r2SCAN predicts that tetragonal Al₅Y₄La (#123) has a states at the Fermi level per eV per atom of its element (La 5d) of 0.42, a states at the Fermi level per eV per atom of its element (La 4f) of 0.12, a states at the Fermi level per eV per atom of its element (Y 4d) of 0.38 and a states at the Fermi level per eV per atom of its element (Al 3p) of 0.17.